DFT results

Within Boltzmann equation in the hybrid HSE06, Ru<sub>4</sub>TiZrGe<sub>2</sub> [P4/mmm, #123] (temperature: 300) is found to have a mean lattice thermal conductivity at 300 K by the Boltzmann equation in HSE06 of 22.00 W/(m K), a lattice thermal conductivity in its worst direction at 300 K by the Boltzmann equation in HSE06 of 21.55 W/(m K), a ratio of the best direction's lattice thermal conductivity to the worst's at 300 K by the Boltzmann equation in HSE06 of 1.03, a mean width of the phonons, as a share of their frequency, at 300 K by the Boltzmann equation in HSE06 of 0.30 % and a share of the lattice thermal conductivity that is tunnelling between modes at 300 K by the Boltzmann equation in HSE06 of 1.00 %. ordered InSb<sub>0.5</sub>As<sub>0.5</sub> [I-42d, #122] (temperature: 300) was studied in Boltzmann equation in the hybrid HSE06, where its mean lattice thermal conductivity at 300 K by the Boltzmann equation in HSE06 equals 13.96 W/(m K), its lattice thermal conductivity in its worst direction at 300 K by the Boltzmann equation in HSE06 equals 13.32 W/(m K), its ratio of the best direction's lattice thermal conductivity to the worst's at 300 K by the Boltzmann equation in HSE06 equals 1.07 and its mean width of the phonons, as a share of their frequency, at 300 K by the Boltzmann equation in HSE06 equals 1.04 %. Be<sub>3</sub>ZnSe<sub>4</sub> [P-43m, #215] (temperature: 300) was studied in Boltzmann equation in the hybrid HSE06, where its mean lattice thermal conductivity at 300 K by the Boltzmann equation in HSE06 equals 28.64 W/(m K), its lattice thermal conductivity in its worst direction at 300 K by the Boltzmann equation in HSE06 equals 28.64 W/(m K), its ratio of the best direction's lattice thermal conductivity to the worst's at 300 K by the Boltzmann equation in HSE06 equals 1.00, its mean width of the phonons, as a share of their frequency, at 300 K by the Boltzmann equation in HSE06 equals 0.46 % and its share of the lattice thermal conductivity that is tunnelling between modes at 300 K by the Boltzmann equation in HSE06 equals 0.63 %. Within Boltzmann equation in the hybrid HSE06, mazorite (barium phosphate) (temperature: 300) is found to have a mean lattice thermal conductivity at 300 K by the Boltzmann equation in HSE06 of 1.44 W/(m K), a lattice thermal conductivity in its worst direction at 300 K by the Boltzmann equation in HSE06 of 1.32 W/(m K), a ratio of the best direction's lattice thermal conductivity to the worst's at 300 K by the Boltzmann equation in HSE06 of 1.26, a mean width of the phonons, as a share of their frequency, in HSE06 at 300 K of 4.2 % and a share of the lattice thermal conductivity that is tunnelling between modes at 300 K by the Boltzmann equation in HSE06 of 18.00 %. VSnGaO<sub>5</sub> [P-1, #2] (temperature: 300) was studied in Boltzmann equation in the hybrid HSE06 (remark: without scattering by spins), where its mean lattice thermal conductivity at 300 K by the Boltzmann equation in HSE06 equals 18.21 W/(m K), its lattice thermal conductivity in HSE06 at 300 K in the worst direction equals 7.60 W/(m K) and its ratio of the lattice thermal conductivity in HSE06 at 300 K in the best direction to that in the worst equals 4.4.